DFT results

Sc3SeTe2 (space group No. 12); r2SCAN+rVV10; elongation of the Wulff polyhedron: 1.01; degree of flatness of the equilibrium particle shape: 1.01; area fraction of the dominant facet family in the Wulff shape: 62 %; weighted surface energy of the Wulff shape: 0.654 J/m2; E_f of a 5 nm nanoparticle: -1.336 eV per atom
NbAs2 (space group C2/m); r²SCAN; elongation of the Wulff polyhedron: 1.07; degree of flatness of the equilibrium particle shape: 1.24; area fraction of the dominant facet family in the Wulff shape: 21 %; weighted surface energy of the Wulff shape: 1.28 J/m2; E_f of a 5 nm nanoparticle: -0.419 eV per atom; sphericity of the Wulff shape: 0.92